First-principles data

Q: What does r2SCAN give for Fe3CoAl4 (P4/mmm, No. 123)?
A: The G-modulus is 99.0 GPa, the E-modulus is 242 GPa, the Poisson ratio is 0.22, the crystal density is 5.66 g/cm³, the bulk modulus is 144 GPa and the A_U is 0.33.

Q: What does r2SCAN give for SrPt2Zn2 (I4/mmm)?
A: The G-modulus is 38.4 GPa, the E-modulus is 102 GPa, the Poisson ratio is 0.33, the crystal density is 10.4 g/cm³, the bulk modulus is 97.0 GPa and the A_U is 0.15.

Task: estimate the r2SCAN result for ZrRh2Si2 (I4/mmm, No. 139).
Answer: G-modulus 104 GPa and E-modulus 266 GPa

Q: What does r2SCAN give for Mg2GeS4 (I-42m, No. 121)?
A: The G-modulus is 14.9 GPa, the E-modulus is 39.3 GPa, the Poisson ratio is 0.32, the crystal density is 2.46 g/cm³, the bulk modulus is 36.1 GPa and the A_U is 1.8.